Computed values

| crystal | symmetry | method | fall of the electrons' velocity between the field of its maximum and twice that field [%] | maximum drift velocity of electrons [10⁷ cm/s] | field at which electrons reach 90% of their maximum velocity [kV/cm] | electron mobility along the field by Monte Carlo [cm²/(V s)] | mean energy of electrons at 100 kV/cm [eV] | mean velocity of electrons over their first 50 nm at 100 kV/cm [10⁷ cm/s] |
|---|---|---|---|---|---|---|---|---|
| Al3InP4 | I-42m, tetragonal | ensemble Monte Carlo (on r2SCAN's valleys corrected by HSE06) | 13 | 1.26 | 68 | 440 | 0.137 | 1.26 |